DFT results

RhCuSiS₄ in Imma, No. 74, at 600 K; r2SCAN meta-GGA; wavenumber below which modes carry 50% of the heat in a polycrystal with 100 nm grains 79 cm^-1; wavenumber below which modes carry 90% of the heat in a polycrystal with 100 nm grains 211 cm^-1
K₃GeO₃NH₂ in P-1, No. 2, at 300 K; r2SCAN meta-GGA; wavenumber below which modes carry 50% of the heat in a polycrystal with 100 nm grains 48 cm^-1; wavenumber below which modes carry 90% of the heat in a polycrystal with 100 nm grains 147 cm^-1
Ga₄CaSrO₈ in Imm2, No. 44, at 300 K; r2SCAN meta-GGA; wavenumber below which modes carry 50% of the heat in a polycrystal with 100 nm grains 73 cm^-1; wavenumber below which modes carry 90% of the heat in a polycrystal with 100 nm grains 302 cm^-1
PbB₅O₇F₃ in Cmc2₁, No. 36, at 300 K; r2SCAN meta-GGA; wavenumber below which modes carry 90% of the heat in a polycrystal with 100 nm grains 604 cm^-1
LiMnBO3 in P-6, at 300 K; r2SCAN+U; wavenumber below which modes carry 50% of the heat in a polycrystal with 100 nm grains 95 cm^-1; wavenumber below which modes carry 90% of the heat in a polycrystal with 100 nm grains 226 cm^-1
GdAlO₃ (gadolinium orthoaluminate) in R-3c, No. 167, at 300 K; r2SCAN meta-GGA; wavenumber below which modes carry 50% of the heat in a polycrystal with 100 nm grains 240 cm^-1; wavenumber below which modes carry 90% of the heat in a polycrystal with 100 nm grains 526 cm^-1
Cu2FeGeSe4 in I-42m, at 300 K; r2SCAN meta-GGA; wavenumber below which modes carry 50% of the heat in a polycrystal with 100 nm grains 49 cm^-1; wavenumber below which modes carry 90% of the heat in a polycrystal with 100 nm grains 106 cm^-1
SrMn₂P₂O₈ in R-3, No. 148, at 300 K; r2SCAN+U; wavenumber below which modes carry 50% of the heat in a polycrystal with 100 nm grains 104 cm^-1; wavenumber below which modes carry 90% of the heat in a polycrystal with 100 nm grains 511 cm^-1